Calculated properties

crystal	symmetry	theory	result
Zr6IrAu	I4/mmm	r²SCAN	E_hull 85 meV atom⁻¹; E_coh per atom 5.98 eV per atom; density of states at the Fermi energy 0.69 per eV per atom; Sommerfeld constant without mass enhancement 13.04 mJ/(mol K²); mass per unit volume 9.33 g/cm3; formation energy per atom including spin-orbit coupling -0.396 eV per atom
Ac2Au3Al4Sn	#115	r²SCAN	E_hull 3 meV atom⁻¹; E_coh per atom 4.23 eV per atom; density of states at the Fermi energy 0.34 per eV per atom; Sommerfeld constant without mass enhancement 8.1 mJ/(mol K²); mass per unit volume 9.42 g/cm3; formation energy per atom including spin-orbit coupling -0.758 eV per atom
Y4IrSe3	#65	r²SCAN	E_hull 27 meV atom⁻¹; E_coh per atom 5.66 eV per atom; density of states at the Fermi energy 0.38 per eV per atom; Sommerfeld constant without mass enhancement 7.20 mJ/(mol K²); mass per unit volume 6.62 g/cm3; formation energy per atom including spin-orbit coupling -1.756 eV per atom
SrPtZn2Ga	#44	r²SCAN	E_hull 78 meV atom⁻¹; E_coh per atom 3.20 eV per atom; density of states at the Fermi energy 0.38 per eV per atom; Sommerfeld constant without mass enhancement 4.45 mJ/(mol K²); mass per unit volume 8.06 g/cm3; formation energy per atom including spin-orbit coupling -0.532 eV per atom
LaNi3ZnAl	#10	r²SCAN	E_hull 56 meV atom⁻¹; E_coh per atom 4.23 eV per atom; density of states at the Fermi energy 0.66 per eV per atom; Sommerfeld constant without mass enhancement 9.36 mJ/(mol K²); mass per unit volume 7.26 g/cm3
CoPtP	#129	r²SCAN	E_hull 50 meV atom⁻¹; E_coh per atom 5.02 eV per atom; density of states at the Fermi energy 0.24 per eV per atom; Sommerfeld constant without mass enhancement 1.68 mJ/(mol K²); mass per unit volume 12.58 g/cm3; formation energy per atom including spin-orbit coupling -0.400 eV per atom
La4CoGe	#15	r²SCAN	E_hull 80 meV atom⁻¹; E_coh per atom 4.40 eV per atom; density of states at the Fermi energy 0.65 per eV per atom; Sommerfeld constant without mass enhancement 9.18 mJ/(mol K²); mass per unit volume 6.45 g/cm3
Ag3CoPd3O8	C2/m	r2SCAN+U	E_hull 123 meV atom⁻¹; density of states at the Fermi energy 0.21 per eV per atom; Sommerfeld constant without mass enhancement 7.5 mJ/(mol K²); mass per unit volume 7.47 g/cm3
Pd2Au5Al	#55	r²SCAN	E_hull 39 meV atom⁻¹; E_coh per atom 3.89 eV per atom; density of states at the Fermi energy 0.26 per eV per atom; Sommerfeld constant without mass enhancement 4.96 mJ/(mol K²); mass per unit volume 15.44 g/cm3; formation energy per atom including spin-orbit coupling -0.285 eV per atom
Ca4Zn3Al	#166	r²SCAN	E_hull 44 meV atom⁻¹; E_coh per atom 2.27 eV per atom; density of states at the Fermi energy 0.65 per eV per atom; Sommerfeld constant without mass enhancement 12.24 mJ/(mol K²); mass per unit volume 3.21 g/cm3
(O2)Zn2F6	P2/c	r2SCAN+rVV10	E_hull 97 meV atom⁻¹; E_coh per atom 2.96 eV per atom; density of states at the Fermi energy 0.13 per eV per atom; Sommerfeld constant without mass enhancement 3.1 mJ/(mol K²); mass per unit volume 3.35 g/cm3
Cu2FeSe4	#74	r²SCAN	E_hull 86 meV atom⁻¹; E_coh per atom 3.42 eV per atom; density of states at the Fermi energy 0.45 per eV per atom; Sommerfeld constant without mass enhancement 7.42 mJ/(mol K²); mass per unit volume 5.99 g/cm3
ScCoIr2B2	#65	r²SCAN	E_hull 49 meV atom⁻¹; E_coh per atom 6.54 eV per atom; density of states at the Fermi energy 0.24 per eV per atom; Sommerfeld constant without mass enhancement 3.36 mJ/(mol K²); mass per unit volume 11.91 g/cm3; formation energy per atom including spin-orbit coupling -0.638 eV per atom
Pd15Cu4In	#123	r²SCAN	E_hull 14 meV atom⁻¹; E_coh per atom 4.11 eV per atom; density of states at the Fermi energy 0.99 per eV per atom; Sommerfeld constant without mass enhancement 46.8 mJ/(mol K²); mass per unit volume 11.25 g/cm3
ZrRh2	C2/m	r²SCAN	E_hull 49 meV atom⁻¹; E_coh per atom 6.30 eV per atom; density of states at the Fermi energy 0.74 per eV per atom; Sommerfeld constant without mass enhancement 5.25 mJ/(mol K²); mass per unit volume 10.25 g/cm3
Tl3CrNp3Se8	R-3m	r2SCAN+rVV10	E_hull 56 meV atom⁻¹; E_coh per atom 4.34 eV per atom; density of states at the Fermi energy 0.17 per eV per atom; Sommerfeld constant without mass enhancement 6.0 mJ/(mol K²); mass per unit volume 7.44 g/cm3; formation energy per atom including spin-orbit coupling -1.144 eV per atom
CaRh4Ge2	#136	r²SCAN	E_hull 49 meV atom⁻¹; E_coh per atom 5.14 eV per atom; density of states at the Fermi energy 0.62 per eV per atom; Sommerfeld constant without mass enhancement 10.22 mJ/(mol K²); mass per unit volume 8.72 g/cm3
BaIn7Sn5	#44	r²SCAN	E_hull 140 meV atom⁻¹; E_coh per atom 2.76 eV per atom; density of states at the Fermi energy 0.45 per eV per atom; Sommerfeld constant without mass enhancement 13.7 mJ/(mol K²); mass per unit volume 6.70 g/cm3; formation energy per atom including spin-orbit coupling -0.060 eV per atom
La2FeSi2	#12	r²SCAN	E_hull 69 meV atom⁻¹; E_coh per atom 4.95 eV per atom; density of states at the Fermi energy 0.52 per eV per atom; Sommerfeld constant without mass enhancement 6.10 mJ/(mol K²); mass per unit volume 5.64 g/cm3
Mg3In	#194	r²SCAN	E_hull 0.0 meV atom⁻¹; E_coh per atom 1.99 eV per atom; density of states at the Fermi energy 0.43 per eV per atom; Sommerfeld constant without mass enhancement 4.04 mJ/(mol K²); mass per unit volume 3.51 g/cm3
Hf2NbMn3	#38	r²SCAN	E_hull 45 meV atom⁻¹; E_coh per atom 4.91 eV per atom; density of states at the Fermi energy 0.87 per eV per atom; Sommerfeld constant without mass enhancement 12.24 mJ/(mol K²); mass per unit volume 10.08 g/cm3; formation energy per atom including spin-orbit coupling -0.101 eV per atom
HgAs2	#12	r2SCAN+rVV10	E_hull 55 meV atom⁻¹; E_coh per atom 2.23 eV per atom; density of states at the Fermi energy 0.11 per eV per atom; Sommerfeld constant without mass enhancement 0.81 mJ/(mol K²); mass per unit volume 7.30 g/cm3; formation energy per atom including spin-orbit coupling 0.046 eV per atom
ScTa2C2	#15	r²SCAN	E_hull 79 meV atom⁻¹; E_coh per atom 7.70 eV per atom; density of states at the Fermi energy 0.37 per eV per atom; Sommerfeld constant without mass enhancement 4.35 mJ/(mol K²); mass per unit volume 10.54 g/cm3; formation energy per atom including spin-orbit coupling -0.672 eV per atom
ScPt2Si2	#129	r²SCAN	E_hull 30 meV atom⁻¹; E_coh per atom 5.97 eV per atom; density of states at the Fermi energy 0.51 per eV per atom; Sommerfeld constant without mass enhancement 6.05 mJ/(mol K²); mass per unit volume 10.11 g/cm3; formation energy per atom including spin-orbit coupling -1.014 eV per atom